DFT results

With r2SCAN shifted to the HSE06 gap, we obtain for Na2ZnGe2S6 (Cc) a refractive index at long wavelengths of 2.15, an electronic permittivity of 4.61, a refractive index at 589 nm of 2.23, a birefringence at long wavelengths of 0.036, a birefringence at 589 nm of 0.042 and a Abbe number of 18.
With r2SCAN with HSE06 band edges, we obtain for a substitutional Sb impurity at the Ge site (Sb_Ge) in alpha-quartz germanium dioxide (No. 152) a zero phonon line (hole capture at charge 0) of 3.81 eV, a relaxation energy (hole capture at charge 0) of 1.05 eV, a mean phonon energy (hole capture at charge 0) of 82 meV, a lower bound on the Huang Rhys factor (hole capture at charge 0) of 12.9 and an emission peak if radiative (hole capture at charge 0) of 2.75 eV.
Calculations on the (100) facet of Cs₂CuAuCl₆ (No. 139) (t_film = 10.7 Å) with HSE06 yield a calculated smallest direct gap of 1.674 eV.
Calculations on SrCo2Al9 (P6/mmm) with r²SCAN yield a states at the Fermi level of 0.13 per eV per atom.
Calculations on NaCu₂SbS₄ (No. 82) with HSE06+D3 yield an energy of formation of -0.44 eV per atom.
Calculations on the (100) surface of Cd2OSe (Pnma) (12.0 Å film) with r²SCAN yield a surface electron affinity of 4.65 eV.
Calculations on C₂₀H₁₄N₂O₂ (No. 14) with r2SCAN+rVV10 yield an energy above hull of 203 meV/atom, a cohesive energy of 5.40 eV/atom and a density of 1.44 g/cm³.
Calculations on Mg₅O₄(OH)F (No. 164) with HSE06 yield a calculated least direct gap of 2.93 eV.
With r2SCAN+U, we obtain for AgCrF6 (P-1) a field gradient Vzz (Ag) of -18.4 ×10²¹ V/m², a field gradient's asymmetry (Ag) of 0.35, a field gradient Vzz (Cr) of -7.80 ×10²¹ V/m², a field gradient's asymmetry (Cr) of 0.85, a quadrupole coupling size (Cr) of 28.3 MHz and a highest NQR line (Cr) of 15.7 MHz.
Calculations on CuAs2O6 (C2/c) with r²SCAN (remark: elastically unstable) yield an elastic constant (C46) of 0.2 GPa.
Calculations on TbMoO₄F (No. 14) with r²SCAN yield a rms displacement at 298 K (Tb, a) of 0.075 Å, a rms displacement at 298 K (Tb, b) of 0.079 Å, a rms displacement at 298 K (Tb, c) of 0.069 Å, a rms displacement at 298 K (Mo, a) of 0.079 Å, a rms displacement at 298 K (Mo, b) of 0.071 Å and a rms displacement at 298 K (Mo, c) of 0.076 Å.
Calculations on Al₅PNAsSb₂ (No. 8) with optB88-vdW (remark: doubtful: it includes the strain energy of another functional's geometry) yield an energy of formation of -0.49 eV per atom.